Calculated properties

phonons alone in r2SCAN, at 300 K predicts that GaInNi₂ (No. 25) (spin-orbit: if heavy) has a phonon-limited electrical resistivity at 300 K (r2SCAN, including any spin-orbit correction) of 9.05 micro-ohm cm and a conduction-electron mean free path at 300 K calculated with r2SCAN plus any correction for spin-orbit interaction of 13.4 nm. phonons alone in r2SCAN, at 300 K gives MoNbN₂ (No. 187) (spin-orbit: if heavy) a phonon-limited electrical resistivity at 300 K (r2SCAN, including any spin-orbit correction) of 32.00 micro-ohm cm and a conduction-electron mean free path at 300 K calculated with r2SCAN plus any correction for spin-orbit interaction of 3.2 nm. phonons alone in r2SCAN, at 300 K predicts that NbTi₂MgLiC₂O₃ (No. 160) (spin-orbit: if heavy) has a phonon-limited electrical resistivity at 300 K (r2SCAN, including any spin-orbit correction) of 40.21 micro-ohm cm and a conduction-electron mean free path at 300 K calculated with r2SCAN plus any correction for spin-orbit interaction of 5.6 nm. phonons alone in r2SCAN, at 300 K predicts that L10 ZnPd (spin-orbit: if heavy) has a phonon-limited electrical resistivity at 300 K (r2SCAN, including any spin-orbit correction) of 3.89 micro-ohm cm and a conduction-electron mean free path at 300 K calculated with r2SCAN plus any correction for spin-orbit interaction of 30.9 nm.